MgZr5Zn4 (space group P4/mmm) | r2SCAN meta-GGA | electrons per atom (filled shells, Zr 4d): 3.5 | band centre from the Fermi level (filled shells, Zr 4d): -1.60 eV | electrons per atom (filled shells, Zn 3d): 9.9 | band centre from the Fermi level (filled shells, Zn 3d): -7.27 eV
MoIn₂O₆ (space group P4₂/mnm, no. 136), (100) surface plane, terminated by O over 2 O | r2SCAN meta-GGA | calculated gap at face: 1.09 eV
Sn₄Se₅S (space group C2/m, no. 12) | r2SCAN+rVV10 | states at Fermi level with spin-orbit coupling: 0.28 per eV per atom
Ga₅MnU (space group P4/mmm, no. 123) | r2SCAN meta-GGA | states at the Fermi level: 0.40 per eV per atom
CuPt₃Mg₂ (space group Cmmm, no. 65) | r2SCAN meta-GGA | mean Bader charge (Mg): 1.63 e | mean Bader charge (Pt): -1.15 e | mean Bader charge (Cu): 0.19 e
Sn₂CuAu₂Co (space group Immm, no. 71), uniaxially strained by +0.75% along [100] | DFT (PBEsol) (remark: not the ground state) | lattice constant a: 3.905 Å | lattice constant b: 4.166 Å | lattice constant c: 12.72 Å | density: 12.09 g/cm³ | mean distance to the nearest neighbour: 2.658 Å | shortest distance from Sn to its first shell of neighbours: 2.718 Å
K2HgTiO4 (space group C2) | HSE06 hybrid DFT | calculated band gap: 3.84 eV
Hg₂AsBr (space group Pmma, no. 51) | r2SCAN+rVV10 | electron effective mass: 0.11 m_e
gadolinium oxyselenide (Gd₂O₂Se) (space group P3̄m1, no. 164) | r2SCAN meta-GGA | energy above hull: 0.0 meV/atom | cohesive energy: 6.59 eV/atom | density: 7.83 g/cm³
Ga₂SeS (space group P3̄m1, no. 164), temp. 300 K | r2SCAN+rVV10 | lattice thermal conductivity: 19 W/(m K) | isotopically pure lattice thermal conductivity: 20 W/(m K) | lattice thermal conductivity in 100 nm grains: 9.1 W/(m K) | lattice thermal diffusivity: 12 mm²/s | isochoric heat capacity: 1.65 MJ/(m³ K) | heat capacity weighted anharmonic linewidth percent of frequency: 0.60
Al₈Sr₃ (space group Immm, no. 71) | r2SCAN meta-GGA | mean Bader basin volume (Sr): 20.4 Å³ | mean Bader basin volume (Al): 26.7 Å³
fergusonite holmium tantalate (space group C2/c, no. 15), Cl-on-O substitution (Cl(O)), at (0.16, 0.29, 0.66), Wyckoff 8f | r2SCAN with HSE06 band edges (remark: further charges may be stable; 4f levels left out) | transition level above valence band (+1/0): 4.23 eV | transition level below conduction band (+1/0): 1.49 eV